AlBAs2 in P-4m2, no. 115 by GW (G0W0 from PBE) => calculated band gap 1.26 eV